Computed values

- Ag2CdSiS4 (Pmn21): r2SCAN elastic constant (C11) 78.4 GPa, elastic constant (C12) 49.2 GPa, elastic constant (C13) 41.4 GPa, elastic constant (C22) 83.0 GPa, elastic constant (C23) 52.5 GPa, elastic constant (C33) 104 GPa
- W3VSi2C6 (P3m1), at 2.5 GPa: r2SCAN volume 11.6 Å³ per atom
- RhNb2O6 (P42/mnm), (210) surface: r2SCAN surface energy 1.06 J/m²
- Mn2LiF6 (C2, No. 5): HSE06 sizes of the largest moments within atomic spheres (Mn) 4.20 μB
- amorphous Ta2O5-Nb2O5-ZrO2-Y2O3 (molar ratio 31.1:24.6:36.1:8.2): r²SCAN+rVV10 (remark: a learned potential made the glass) harmonic heat capacity (500 K) 0.446 J/(g K), harmonic heat capacity (600 K) 0.462 J/(g K)
- K2GeSe3 (P-1, No. 2), vacant Ge site: r²SCAN+rVV10 with HSE06 band edges transition level above valence band (+2/+1) 0.50 eV, transition level below conduction band (+2/+1) 2.17 eV, transition level above valence band (+1/0) 0.67 eV, transition level below conduction band (+1/0) 2.00 eV, transition level above valence band (0/-2) 2.13 eV, transition level below conduction band (0/-2) 0.53 eV
- ML TiS3 in contact with Al (111): r²SCAN+rVV10 (remark: the sheet didn't stay whole) unrelaxed work of separation 1.575 J/m², spacing 2.391 Å, work function of the contact 4.063 eV
- Ru2LaBaGe2 (P4mm, No. 99): r2SCAN colour CIELAB (L*) 72, colour CIELAB (a*) -1, colour CIELAB (b*) 4, colour CIELAB (C*) 4
- In4Ni8Ca3 (P63mc, No. 186): r2SCAN resistivity times mean free path along worst axis 36.1 ×10⁻¹⁶ Ω m²
- PbTaBa2O6 (P4/mmm, No. 123): r2SCAN density of states within about 0.2 eV of the Fermi level 0.077 states/eV per atom, shear modulus (Hill average) 70.34 GPa, Young's modulus (Hill average) 177.6 GPa, elastic constant C11 278.3 GPa, elastic constant C12 74.48 GPa, elastic constant C13 55.95 GPa
- Bi2InSbTe6 (Imm2), (010) surface, 9.5 Å film: HSE06 (remark: doubtful: the cells may differ in a second way, such as a distortion that only some of them made, so their differences needn't come from the stated change) work function 4.29 eV
- Cs3ClF2 (P-3m1, No. 164): r²SCAN+rVV10 volume 30.5 Å³ per atom
- Os2NdSi2 (I4/mmm, No. 139): r2SCAN energy of formation -0.76 eV per atom
- Pt on InAlAs2(001): r²SCAN with HSE06 band edges (remark: this method failed a lab check: a barrier's change between two contacts on one III–V crystal; this method failed a lab check: a barrier's change between two nitrides or other such compounds on Si or Ge) electron barrier 0.58 eV, hole barrier 0.78 eV
- Cs3SbF6 (R3): HSE06 theoretical least direct gap 6.01 eV
- niobium(III) oxide (Nb2O3) (C2/c, No. 15), hole-type charge carriers: r²SCAN with spin–orbit coupling (remark: The undoped crystal's own electrons and holes change the coefficient by 10 μV/K or more up to 10²¹ per cm³ at 300 K, up to 10²¹ at 600 K and up to 10²¹ at 900 K, and the second set's often at heavier doping and lower temperature too. Those values, of which some even have their sign reversed, hang on the overlap, and on giving electrons and holes the same relaxation time. r2SCAN can close a real gap. HSE06 gives these bands no gap) highest power factor over relaxation time (300 K) 0.018 ×10¹⁰ W/(m K² s), highest power factor over relaxation time (600 K) 0.042 ×10¹⁰ W/(m K² s), highest power factor over relaxation time (900 K) 0.070 ×10¹⁰ W/(m K² s)
- RbAgSrCl4 (P21/m): r²SCAN+rVV10 electrons per atom (filled shells, Rb 4p) 6.0, band centre from the valence band top (filled shells, Rb 4p) -9.65 eV, electrons per atom (filled shells, Ag 4d) 9.9, band centre from the valence band top (filled shells, Ag 4d) -1.94 eV, electrons per atom (filled shells, Cl 3p) 5.7, band centre from the valence band top (filled shells, Cl 3p) -2.24 eV
- Al4ZnPt3La2 (P-4m2, No. 115): r2SCAN absorption of a small sphere in water (400 to 700 nm) 25 μm²/μm³, absorption of a small sphere in water (700 to 1350 nm) 5.3 μm²/μm³
- gamma'-molybdenum monocarbide: PBE bulk modulus 335 GPa
- Cs2Pd3Se4 (Fmmm): HSE06 with spin–orbit coupling undoped Seebeck coefficient (900 K) -177 μV/K
- VCuCs2Cl6 (P-3m1, No. 164): r²SCAN+U+rVV10 shifted to the HSE06 gap theoretical onset above band gap 0.07 eV, onset of direct absorption at 10 per μm 2.64 eV, direct absorption at 589 nm 2.7 per μm, efficiency of an ideal solar cell 0.5 μm thick by direct absorption 17.6 %
- PbKP (P63mc, No. 186), neutral vacant Pb site, 24-atom supercell, referenced to the pure elements: r²SCAN+rVV10 defect formation energy 2.89 eV
- SrYAl4 (F-43m), +1% biaxial strain in the (110) plane: r2SCAN lowest optical phonon at the zone centre (negative if imaginary) 137.6 cm⁻¹
- Ti26Ta3Nb3N32 (R32): r2SCAN volume 9.7 Å³ per atom